First-principles data

crystal	space group	case	method	remark	result
Cd2Al2Se5	P21	-	r2SCAN+rVV10	-	formation energy from the elements -0.90 eV atom⁻¹
LiNb2B6	P6/mmm	-	r2SCAN meta-GGA	-	unscreened Drude plasma energy 4.84 eV; smallest principal Drude plasma energy ħω_p 3.98 eV; lowest plasmon energy ħω_pl 22.97 eV; percentage of solar radiation absorbed by an opaque slab 43 %; visible light transmittance of a 10 nm film 23 %; width of the photon-energy range with hyperbolic dispersion 0.00 eV
Cu6 Mo1 O8	R-3	-	r2SCAN+U	without scattering by spins	κL along a at 300 K (BTE, r2SCAN+U) 31.49 W m-1 K-1; lattice thermal conductivity along the b axis at 300 K (BTE, r2SCAN+U) 31.49 W m-1 K-1; κph ∥ c (300 K, BTE, r2SCAN with Hubbard U) 44.77 W m-1 K-1; lattice thermal conductivity along the most conductive direction at 300 K (BTE, r2SCAN+U) 44.77 W m-1 K-1; r2SCAN+U BTE mean phonon thermal conductivity at 300 K neglecting phonon-isotope scattering 36.54 W m-1 K-1
Ca1 Pd10 Sr1	Pmmm	-	r2SCAN meta-GGA	-	unscreened Drude plasma energy 4.61 eV; smallest principal Drude plasma energy ħω_p 4.18 eV; lowest plasmon energy ħω_pl 7.64 eV; plasmonic quality factor −ε1/ε2 at 633 nm 0.57; percentage of solar radiation absorbed by an opaque slab 34 %; visible light transmittance of a 10 nm film 27 %
Fe1 O6 Sb1 Sn1	P42nm	-	HSE06 hybrid DFT	-	size of the largest magnetic moment inside any iron atomic sphere 4.10 μ_B
Co1 Cu4 Ni3 V4	P-1	-	r2SCAN meta-GGA	-	average volume per atom 11.7 Å3/atom
In1 Sb1 Te2	R3m	valence-band holes	HSE06 + SOC	-	thermopower at 900 K for a doping level of 1e+19 cm⁻³ 13 uV/K; thermopower at 900 K for a doping level of 1e+20 cm⁻³ 87 uV/K; thermopower at 900 K for a doping level of 1e+21 cm⁻³ 78 uV/K
yttrium francisite (YCu3O2(SeO3)2Cl)	-	-	r2SCAN+U	-	number of 3p electrons per chlorine atom in filled states 5.7; occupied Cl 3p band center relative to the valence band maximum -1.03 eV; number of 2p electrons per oxygen atom in filled states 4.9; occupied O 2p band center relative to the valence band maximum -3.72 eV
Mg1 Se3 Zn2	Cc	point defect V_Se, Wyck. 4a, frac. coords. 0.39 0.08 0.13, most defect-favoring growth limit	r2SCAN with HSE06 band edges	further charges may be stable	ΔHf (EF = E_VBM + Eg/2) 1.94 eV
BaCu6Ge2S8	Pbcm	Cu on Ba's site	DD-RSH-CAM	-	(-/0) thermodynamic transition level above the valence band edge 0.69 eV; (-/0) thermodynamic transition level below the conduction band edge 1.90 eV; (3-/-) thermodynamic transition level above the valence band edge 2.36 eV; (3-/-) thermodynamic transition level below the conduction band edge 0.22 eV
cubic HfO2(111) covered by Mg3Sb2(0001)	-	-	r2SCAN+rVV10	-	work of separation (WoS) 0.79 J/m²; shortest interatomic distance across the interface 1.96 Å; interface dipole (ID) 0.38 eV
Be1 Ru4 Si1 Ti2(114) surface	I41/amd	-	r2SCAN meta-GGA	-	work function Φ 4.19 eV
Tl2Sc2SnS6	C2/m	-	r2SCAN+rVV10	-	electron DOS effective mass 1.2 m₀; effective conduction band density of states (300 K) 3.5e+19 cm^-3; ΔE to next CB 1.27 eV; valence-band hole effective mass 0.59 m₀; hole DOS effective mass 1.2 m₀; hole effective density of states (Nv) at 300 K 3.3e+19 cm^-3
La2 Rh3 Si4 Zn1	P-4m2	-	r2SCAN meta-GGA	-	formation energy from the elements -0.92 eV atom⁻¹
barite (BaSO4)	-	point defect V_O, Wyckoff 8d, x = 0.08, y = 0.03, z = 0.81	HSE06 hybrid DFT	-	(0/2+) thermodynamic transition level above the valence band edge 2.27 eV; (0/2+) thermodynamic transition level below the conduction band edge 5.85 eV
Sr5In4Ga	P4/mmm	-	r2SCAN meta-GGA	-	ratio of absorption cross-section to particle volume for a small sphere suspended in water at wavelengths of 400 to 700 nm 29 μm²/μm³; ratio of absorption cross-section to particle volume for a small sphere suspended in water at wavelengths of 700 to 1350 nm 6.5 μm²/μm³
Bi2 La4 O9	P1	point defect F_O, Wyckoff position 1a (0.17, 0.6, 0.58)	r2SCAN with HSE06 band edges	-	(-/+) thermodynamic transition level above the valence band edge 2.43 eV; (-/+) thermodynamic transition level below the conduction band edge 1.18 eV
RaSr4Cl10	R-3m	-	r2SCAN+rVV10	-	energy offset between the first and second valence bands 0.06 eV
InGa4N4Sb	Imm2	-	HSE06 hybrid DFT	-	calculated E_gap 0.00 eV
GeSb2Te4(0001) covered by Cu(111)	-	-	r2SCAN+rVV10	this method failed a lab check: work of separation	work of separation (WoS) 1.10 J/m²
C12H24B2F8GdNa5O21	R32	-	r2SCAN+rVV10	-	crystal density 2.23 g/cc
YHBrI	R3m	-	rVV10	-	elastic stiffness coefficient c13 9.38 GPa; elastic stiffness coefficient c33 37.28 GPa; elastic stiffness coefficient c44 7.18 GPa; Poisson's ratio νH in the Hill approximation 0.264
Cl2 H6 Mn1 N2	C2/m	-	r2SCAN+U+rVV10	-	E_hull 0.0 meV/atom; crystal density 2.14 g/cc
Sr(OH)I	Pnma	-	r2SCAN meta-GGA	-	maximum polar-mode LO frequency ωLO 3773 1/cm
HfSiO4	I41/amd	P on Si's site next to a vacancy of Hf	HSE06 hybrid DFT	the host may rearrange around P_Si–v_Hf(+2); P_Si–v_Hf can rearrange into a lower defect; the host may rearrange around v_Hf(+1)	binding energy ((P_Si–V_Hf)^{2+} from P_Si^{+} + V_Hf^{+}, positive if bound) 0.35 eV
Ag1 Al1 Cd2 O4(001) surface	I-42m	top layer half a plane of Cd, then 2 O	r2SCAN meta-GGA	-	direction-averaged surface stress (tensile positive) -0.6 N/m
Ba1 O6 Rh1 Ru1	P312	-	r2SCAN meta-GGA	-	formation energy from the elements -1.51 eV atom⁻¹
Al1 N3 Zr6(10-1) surface	P21/m	-	r2SCAN meta-GGA	-	surface energy 1.75 J/m²
Hf1 Mg1 N2(001) surface	I41/amd	top layer N, then MgHf, from the bulk band edges	r2SCAN meta-GGA	-	surface EA 3.24 eV
Sc2GeO2	I4/mmm	-	r2SCAN+rVV10	-	average volume per atom 15.7 Å3/atom
Al5 Sb3 Te3	Pmm2	(001) biaxial strain, ε = +1%	r2SCAN meta-GGA	-	average volume per atom 31.5 Å3/atom
As2 Ba1 Hg1 Sr1	Cmc21	-	r2SCAN+rVV10	-	electron DOS effective mass 0.14 m₀; effective conduction band density of states (300 K) 1.3e+18 cm^-3; ΔE to next CB 0.77 eV; valence-band hole effective mass 0.32 m₀; hole DOS effective mass 0.40 m₀; hole effective density of states (Nv) at 300 K 6.2e+18 cm^-3